When CaCu2Sb2 (I4/mmm) is calculated with r²SCAN, the Ca 3d PDOS at EF (states/eV/Ca atom) is 0.35, the Cu 3d PDOS at EF (states/eV/Cu atom) is 0.11, the Sb 5s PDOS at EF (states/eV/Sb atom) is 0.069 and the Sb 5p PDOS at EF (states/eV/Sb atom) is 0.56.